First-principles data

* ThSF2 (space group Pmmn): r²SCAN total spin moment per formula unit 0.00 μB
* WVS2Se2 (space group P3m1): LDA total spin moment per formula unit 0.45 μB
* YAlMoO6 (space group P2_1): PBE total spin moment per formula unit 0.00 μB
* Mn6NiAlC2 (space group P4/mmm): r²SCAN (remark: another spin order may be lower) total spin moment per formula unit 19.33 μB
* α-MgCl2: r2SCAN+rVV10 total spin moment per formula unit 0.00 μB
* MnTe (space group Fm-3m): HSEsol (remark: not the ground state) total spin moment per formula unit 4.96 μB
* CoMo3Sb4O4F36 (space group P1): r2SCAN+rVV10 (remark: the magnetic order is undecided) total spin moment per formula unit 3.00 μB
* Co2GeSi (space group Pmn21): WC (remark: another spin order may be lower) total spin moment per formula unit 0.55 μB
* Rb2Zn3Ga3As6 (space group R32): r2SCAN+rVV10 total spin moment per formula unit 0.00 μB
* FeGa7(BAs4O16)(AsO4)5 (space group P1): r2SCAN+U (remark: the magnetic order is undecided) total spin moment per formula unit 5.00 μB
* LiAu2As (space group C2): r²SCAN total spin moment per formula unit 0.00 μB
* Tl2Mn2InS6 (space group C2/m): r²SCAN total spin moment per formula unit 7.00 μB
* Ta3Co2Si3 (space group Cmcm): r²SCAN total spin moment per formula unit 0.00 μB
* GdCo3Al2 (space group P6/mmm): r²SCAN total spin moment per formula unit 4.9 μB
* Ni3SnBi2 (space group P6_3/mmc): r²SCAN total spin moment per formula unit 0.00 μB
* Fe6Ti4O15 (space group P-1): r2SCAN+U (remark: the magnetic order is undecided) total spin moment per formula unit 16.0 μB
* RhFe7 (space group Fm-3m): HSE06 (remark: another spin order may be lower) total spin moment per formula unit 22.54 μB
* Na2PbSeBr2 (space group I4/mmm): optB86b-vdW total spin moment per formula unit 0.00 μB
* PbCrO3 (space group Fd-3m): r²SCAN total spin moment per formula unit 1.63 μB
* ZrSn2F8 (space group C2/m): r2SCAN+rVV10 total spin moment per formula unit 0.00 μB
* BaCuP (space group P6_3/mmc): PBE total spin moment per formula unit 0.00 μB
* CaRuO3 (space group Pnma): r²SCAN total spin moment per formula unit 2.0 μB
* CeTe (space group Fm-3m): PBEsol total spin moment per formula unit 0.89 μB
* ilmenite TiFeO3: rSCAN total spin moment per formula unit 4.0 μB
* SrCeCu2O4 (space group C2/m): r2SCAN+U total spin moment per formula unit 0.00 μB
* HfBe2 (space group P6/mmm): PBE total spin moment per formula unit 0.00 μB
* Ba2MoCuN (space group P4/mmm): PBEsol+SOC (remark: another spin order may be lower) total spin moment per formula unit 1.45 μB
* CrZn3Ir5 (space group Imm2): r²SCAN (remark: another spin order may be lower) total spin moment per formula unit 1.22 μB
* MoO2 (space group Fm-3m): WC total spin moment per formula unit 2.00 μB
* Sr2HfZrO6 (space group Fm-3m): r²SCAN total spin moment per formula unit 0.00 μB
* RuMo2Te4 (space group P-1): r2SCAN+rVV10 total spin moment per formula unit 0.00 μB
* Pb6As2S11 (space group P-3): r²SCAN total spin moment per formula unit 0.00 μB